Simulation summary

| Compound | Space group | System | Theory | Result |
|---|---|---|---|---|
| LaNi₂Sn₂ | I4/mmm | - | r²SCAN | energy above the convex hull 49 meV/atom; cohesion energy 4.48 eV/atom; density of states at the Fermi level 0.75 per eV per atom; γ_band 8.85 mJ/(mol K²); ρ 7.88 g/cm^3; E_form (SOC) -0.530 eV/atom |
| Ta₃Ru | P4/nmm | - | r2SCAN, harmonic | r2SCAN ratio of the top to the bottom of the first phonon gap (1 if gapless) 1; zero-point energy (ZPE) calculated with r2SCAN 27.9 meV/atom; r²SCAN-calculated S_vib at 298 K 138.0 J/(mol K) |
| LaCeNi₂Ge₄ | Amm2 | - | r²SCAN | energy above the convex hull 1 meV/atom; cohesion energy 4.88 eV/atom; density of states at the Fermi level 0.57 per eV per atom; γ_band 10.80 mJ/(mol K²); ρ 7.51 g/cm^3 |
| MgNiN | P4/mmm | (110) surface, 11.0 Å film | PBEsol+DMFT | γ 8.316 mJ/(mol K²) |